According to DFT (r2SCAN), hollandite-type KIr₄O₈ (C2/m) has a plasma frequency ωp of 1.11 eV, a √⟨v_F²⟩ of 1.50 ×10⁵ m/s, a bulk resistivity × electron mean free path of 63.6 ×10⁻¹⁶ Ω m², a min. plasma freq. of 0.40 eV, a largest principal plasma frequency of 1.43 eV and a resistivity × MFP along the best axis of 42.1 ×10⁻¹⁶ Ω m².
According to DFT (r2SCAN), Co2 Ga9 La1 (P6/mmm) has a plasma frequency ωp of 2.15 eV, a √⟨v_F²⟩ of 3.13 ×10⁵ m/s, a bulk resistivity × electron mean free path of 40.0 ×10⁻¹⁶ Ω m², a min. plasma freq. of 2.05 eV, a largest principal plasma frequency of 2.19 eV and a resistivity × MFP along the best axis of 38.3 ×10⁻¹⁶ Ω m².
At the DFT (r2SCAN) level, Al2 Rh5 Si1 (Pbam) shows a plasma frequency ωp of 2.67 eV, a √⟨v_F²⟩ of 3.17 ×10⁵ m/s, a bulk resistivity × electron mean free path of 23.4 ×10⁻¹⁶ Ω m², a min. plasma freq. of 2.15 eV, a largest principal plasma frequency of 3.45 eV and a resistivity × MFP along the best axis of 15.0 ×10⁻¹⁶ Ω m².
At the DFT (r2SCAN) level, Pd9Cu2Ag (P4/mmm) shows a plasma frequency ωp of 6.04 eV, a √⟨v_F²⟩ of 4.38 ×10⁵ m/s, a bulk resistivity × electron mean free path of 7.52 ×10⁻¹⁶ Ω m², a min. plasma freq. of 5.84 eV, a largest principal plasma frequency of 6.14 eV and a resistivity × MFP along the best axis of 7.30 ×10⁻¹⁶ Ω m².